DFT results

compound, space group, method, volume of the unit cell (Z = 1) [Å³]
YBi6Te5, P-3m1, r2SCAN+D4, 419.9